Computed values

## V2O5 (C2/m)
r2SCAN+U results
unit cell volume: 365.7 Å³
number of atoms in the cell: 28

## CaAg2 (Cmcm)
r2SCAN results
unit cell volume: 273.4 Å³
number of formula units Z: 4
volume per atom: 22.78 Å³

## CaTaNbRu3 (I4/mmm)
HSE12s results
unit cell volume: 408.9 Å³
number of atoms in the cell: 24

## zinc blende cadmium monosulfide
r2SCAN results
unit cell volume: 203.1 Å³
number of formula units Z: 4
volume per atom: 25.39 Å³

## NiAuTe4 (P2/m)
r2SCAN results
unit cell volume (6 atoms): 157.9 Å³
volume per atom: 26.31 Å³

## W5Ti3 (R32)
r2SCAN results
unit cell volume (hexagonal axes, Z = 3): 387.9 Å³
volume per atom: 16.16 Å³

## Au (Fm-3m)
PBEsol results
unit cell volume: 67.99 Å³
number of atoms in the cell: 4
volume per atom: 17.00 Å³

## Mn5RhPd2 (I4/mmm)
r2SCAN results
unit cell volume: 235.7 Å³
number of formula units Z: 2